DFT results

orthorhombic LaAg$_2$Al (space group Pnma, #62) by r²SCAN -> Im ε$_{inter}$ at ħω = 0.5 eV 62, Im ε$_{inter}$ at ħω = 0.75 eV 50, Im ε$_{inter}$ at ħω = 1 eV 44, Im ε$_{inter}$ at ħω = 1.25 eV 34, Im ε$_{inter}$ at ħω = 1.5 eV 30, Im ε$_{inter}$ at ħω = 2 eV 19
tetragonal LaAg$_8$Ga$_4$ (space group I4/mmm, #139) by r²SCAN -> Im ε$_{inter}$ at ħω = 0.5 eV 72, Im ε$_{inter}$ at ħω = 0.75 eV 56, Im ε$_{inter}$ at ħω = 1 eV 43, Im ε$_{inter}$ at ħω = 1.25 eV 46, Im ε$_{inter}$ at ħω = 1.5 eV 31, Im ε$_{inter}$ at ħω = 2 eV 18
rhombohedral Sr$_2$Rh$_2$Zn$_{15}$ (space group R-3m, #166) by r²SCAN -> Im ε$_{inter}$ at ħω = 3 eV 11, Im ε$_{inter}$ at ħω = 5 eV 5.4
cubic MgHfPt$_2$ (space group Fm-3m, #225) by r²SCAN -> Im ε$_{inter}$ at ħω = 0.5 eV 75, Im ε$_{inter}$ at ħω = 0.75 eV 51, Im ε$_{inter}$ at ħω = 1 eV 14, Im ε$_{inter}$ at ħω = 1.25 eV 5.9, Im ε$_{inter}$ at ħω = 1.5 eV 3.6, Im ε$_{inter}$ at ħω = 2 eV 3.6
monoclinic Sc$_3$Ga$_2$Al$_4$ (space group C2/m, #12) by r²SCAN -> Im ε$_{inter}$ at ħω = 3 eV 19, Im ε$_{inter}$ at ħω = 5 eV 9.0
tetragonal MgZr$_6$Zn (space group P4/mmm, #123) by r²SCAN -> Im ε$_{inter}$ at ħω = 3 eV 16, Im ε$_{inter}$ at ħω = 5 eV 5.5
tetragonal La$_2$AgGa$_4$Al$_3$ (space group P-4m2, #115) by r²SCAN -> Im ε$_{inter}$ at ħω = 0.5 eV 65, Im ε$_{inter}$ at ħω = 0.75 eV 51, Im ε$_{inter}$ at ħω = 1 eV 40, Im ε$_{inter}$ at ħω = 1.25 eV 36, Im ε$_{inter}$ at ħω = 1.5 eV 32, Im ε$_{inter}$ at ħω = 2 eV 31
Sr2MgZn3Si4 (space group P-4m2) by r²SCAN -> Im ε$_{inter}$ at ħω = 3 eV 23, Im ε$_{inter}$ at ħω = 5 eV 7.2
RhPtSb4 (space group P21/c) by r²SCAN -> Im ε$_{inter}$ at ħω = 3 eV 22, Im ε$_{inter}$ at ħω = 5 eV 8.2
AuCu3-type YIn$_3$ by r²SCAN -> Im ε$_{inter}$ at ħω = 0.5 eV 46, Im ε$_{inter}$ at ħω = 0.75 eV 18, Im ε$_{inter}$ at ħω = 1 eV 34, Im ε$_{inter}$ at ħω = 1.25 eV 42, Im ε$_{inter}$ at ħω = 1.5 eV 39, Im ε$_{inter}$ at ħω = 2 eV 30
orthorhombic Sr$_3$Ni$_6$Si$_2$P$_4$ (space group Immm, #71) by r²SCAN -> Im ε$_{inter}$ at ħω = 0.5 eV 67, Im ε$_{inter}$ at ħω = 0.75 eV 34, Im ε$_{inter}$ at ħω = 1 eV 27, Im ε$_{inter}$ at ħω = 1.25 eV 21, Im ε$_{inter}$ at ħω = 1.5 eV 15, Im ε$_{inter}$ at ħω = 2 eV 9.1
orthorhombic Mg$_6$CuAg$_5$ (space group Cmmm, #65) by r²SCAN -> Im ε$_{inter}$ at ħω = 0.5 eV 22, Im ε$_{inter}$ at ħω = 0.75 eV 22, Im ε$_{inter}$ at ħω = 1 eV 9.5, Im ε$_{inter}$ at ħω = 1.25 eV 8.3, Im ε$_{inter}$ at ħω = 1.5 eV 10, Im ε$_{inter}$ at ħω = 2 eV 20